Calculated properties

compound	symmetry	method	result
intermetallic CuAg₇	Fm3̄m, cubic	PBEsol	cell volume (Z = 4) 513.7 Å³; volume per atom 16.05 Å³
LiScNpS₄ (lithium scandium neptunium sulfide)	Imma, orthorhombic	r2SCAN	cell volume (Z = 4) 652.4 Å³
SnS2	P63/mmc	r²SCAN+rVV10	cell volume 136.8 Å³; number of formula units Z 2; volume per atom 22.80 Å³
SnHf₃O₈ (tin hafnium oxide)	Immm, orthorhombic	MS-PBEl	cell volume (Z = 2) 301.0 Å³
Y₆PSb₅	C2/m, monoclinic	PBEsol	cell volume (Z = 2) 659.0 Å³
4Hc-tantalum diselenide	-	rev-vdW-DF2	cell volume (12 atoms) 263.3 Å³
Li₂SrGeS₂Se₂	C2, monoclinic	rev-vdW-DF2	cell volume (16 atoms) 363.0 Å³; volume per atom 22.69 Å³
Zn2LiGaSe4	Amm2	PBEsol	cell volume 362.7 Å³; number of formula units Z 2
UCo₂Si₂ (uranium cobalt silicide)	P4/nmm, tetragonal	PET-OMat-S (machine-learned potential)	cell volume 141.6 Å³; number of atoms in the cell 10; volume per atom 14.16 Å³
In₂Te (indium telluride)	P3̄m1, trigonal	r2SCAN	cell volume (Z = 2) 214.3 Å³
TaW₅N₆ (tantalum tungsten nitride)	Cm, monoclinic	PBE	cell volume (24 atoms) 250.4 Å³; volume per atom 10.43 Å³
intermetallic CoPtNi₂	P2/m, monoclinic	PBE	cell volume (4 atoms) 49.21 Å³
Rh₂CoSe₂S₂	Imma, orthorhombic	PET-OMAD-S (machine-learned potential)	cell volume 464.3 Å³; number of formula units Z 4
Ta₂VC₃ (tantalum vanadium carbide)	P6̄, hexagonal	PET-OMat-S (machine-learned potential)	cell volume 67.96 Å³; number of atoms in the cell 6; volume per atom 11.33 Å³
Hg₇S₄Se₃	R3m, rhombohedral	PBEsol	cell volume (hexagonal axes, Z = 3) 1133 Å³; volume per atom 26.98 Å³
Li₂HfWO₆ (lithium hafnium tungsten oxide)	R3, rhombohedral	r2SCAN	cell volume (hexagonal axes) 318.6 Å³; number of formula units Z 3; volume per atom 10.62 Å³